First-principles data

1. tetragonal SnO2(100)/2H-AgAlO2(11-20): r2SCAN+rVV10 interface separation energy 1.25 J/m2, smallest cross-interface atomic separation 1.80 Å, interface dipole (ID) 1.33 eV
2. Pt2B (Fddd): r2SCAN meta-GGA bulk modulus B0 245 GPa